Calculated properties

| crystal | symmetry | functional | maximum PM-phase persistent d-shell moment [μ_B] | max. instantaneous d moment [μ_B] |
|---|---|---|---|---|
| CsNiIrCl6 | P312 | PBEsol+DMFT | 1.873 | 1.908 |